Computed values

r²SCAN predicts that CuSb₃(PO₄)₆ (space group No. 146) has a c_v at 298 K of 0.540 kJ/(kg K).
r²SCAN gives Y2NiRh2Si3 (space group Amm2) (remark: metallic, and in good metals electrons carry most of the heat) a B/G of 1.82, a compressional wave velocity of 6.29 km s⁻¹, a transverse acoustic velocity of 3.54 km s⁻¹, an average speed of sound of 3.94 km s⁻¹, a θ_D of 457 K and a minimum lattice thermal conductivity of 1.1 W m⁻¹ K⁻¹.
r²SCAN+rVV10 shifted to the HSE06 gap predicts that C12H2F8N2S4 (space group P21/c) has a photon energy hν at the 1 per micron onset of direct absorption of 3.80 eV, a calculated E_onset − E_g of 0.12 eV, a photon energy hν at the 10 per micron onset of direct absorption of 3.84 eV, an absorption coefficient at 589 nm from direct transitions of 0.00 per μm and an ideal solar cell efficiency for a 0.5 μm thick absorber with direct absorption only of 0.2 %.
PBEsol predicts that Al₂SSeTe (space group No. 8) (remark: doubtful: two programs disagree under PBEsol) has an average electron effective mass of 0.28 m₀.